Simulation summary

compound	symmetry	method	remark	result
Hg2CdO3	Cmc2_1, no. 36	DFT-r2SCAN	-	conventional cell volume (Z = 4) 414.3 Å³
FeVF6	Fm-3m, no. 225	PET-OMat-S (machine-learned potential)	not the ground state	conventional cell volume 483.4 Å³; number of formula units Z 4
Lu2WO5	C2/m, no. 12	DFT-r2SCAN	-	conventional cell volume 406.7 Å³; number of formula units Z 4; volume per atom 12.71 Å³
Cs2LiBiF6	Fm-3m	r²SCAN+rVV10	-	conventional cell volume 686.4 Å³; number of atoms in the cell 40; volume per atom 17.16 Å³
ScAuGe	F-43m, no. 216	DFT-PBEsol	-	conventional cell volume 237.8 Å³; number of formula units Z 4
SbInSe2	R-3m, no. 166	DFT-r2SCAN	-	conventional cell volume (hexagonal axes) 327.0 Å³; number of formula units Z 3; volume per atom 27.25 Å³
Ag8CrO6	P6_3cm, no. 185	PBE+U	-	conventional cell volume (30 atoms) 464.1 Å³
BaSmO(BO3)	P-6m2, no. 187	DFT-r2SCAN	-	conventional cell volume (Z = 1) 104.1 Å³
BiIn7Si8O28	C2, no. 5	r²SCANh	-	conventional cell volume (Z = 2) 1061 Å³
low quartz (silica)	-	DFT-PBE	-	conventional cell volume (Z = 3) 120.9 Å³; volume per atom 13.43 Å³
Ti4InAlP2	P-6m2, no. 187	MACE-MPA-0 (machine-learned potential)	-	conventional cell volume 139.5 Å³; number of formula units Z 1; volume per atom 17.43 Å³
In2GaAl3As6	Cm, no. 8	PET-OMat-S (machine-learned potential)	-	conventional cell volume 611.2 Å³; number of formula units Z 2; volume per atom 25.47 Å³
Al2PAs	P-4m2, no. 115	MACE-MPA-0 (machine-learned potential)	-	conventional cell volume (4 atoms) 87.77 Å³
Hf2CoNi2Si4	Imm2, no. 44	PET-OMat-S (machine-learned potential)	-	conventional cell volume 279.1 Å³; number of formula units Z 2
trigonal magnesium bismuthide	-	DFT-PBEsol	-	conventional cell volume (Z = 1) 138.0 Å³
Ba3AsPO2Se6	P3m1, no. 156	DFT-r2SCAN	-	conventional cell volume (13 atoms) 372.9 Å³
Ag5Au2	I4/mmm	EAM (force field)	-	conventional cell volume 238.2 Å³; number of formula units Z 2
RuOs3B4	P-6m2, no. 187	DFT-r2SCAN	-	conventional cell volume 82.00 Å³; number of atoms in the cell 8
HfRh	P2_1/m, no. 11	PET-OMat-S (machine-learned potential)	-	conventional cell volume 71.12 Å³; number of formula units Z 2
BeAu2GeO4	I-4, no. 82	r²SCAN+D3(BJ)-ATM	-	conventional cell volume (16 atoms) 190.6 Å³; volume per atom 11.91 Å³
BeSi2Sb2	I4_1/amd, no. 141	r²SCAN+rVV10	-	conventional cell volume (Z = 4) 466.2 Å³
KNa2H3F6	C2/m, no. 12	DFT-PBEsol	-	conventional cell volume 322.4 Å³; number of formula units Z 2
cubic MnTi2O4	-	DFT-r2SCAN	-	conventional cell volume 625.0 Å³; number of atoms in the cell 56
titanium dibromide	R3m, no. 160	PET-OMat-S+D3(BJ) (machine-learned potential)	-	conventional cell volume (hexagonal axes) 200.9 Å³; number of atoms in the cell 9
Mo2PN4	R-3m, no. 166	r²SCAN+rVV10	-	conventional cell volume (hexagonal axes, Z = 12) 824.9 Å³; volume per atom 9.820 Å³
TaCu2Pd	Pmmn	DFT-PBEsol	-	conventional cell volume (Z = 2) 109.4 Å³
Ba2TaN3	C2/c, no. 15	r²SCAN+rVV10	-	conventional cell volume 957.1 Å³; number of formula units Z 8
hP16-tungsten triboride	-	DFT-r2SCAN	-	conventional cell volume 146.4 Å³; number of atoms in the cell 16
TiTaAg2	P4/mmm, no. 123	PET-OMat-S (machine-learned potential)	-	conventional cell volume 69.58 Å³; number of atoms in the cell 4
ZrSn2GeO8	I-4	revPBE	-	conventional cell volume (Z = 2) 279.4 Å³; volume per atom 11.64 Å³
lutetium sulfide	R-3m, no. 166	vdW-DF2	-	conventional cell volume (hexagonal axes) 400.2 Å³; number of formula units Z 3; volume per atom 26.68 Å³
KLaTi2O6	Amm2, no. 38	DFT-PBE	-	conventional cell volume (Z = 2) 247.0 Å³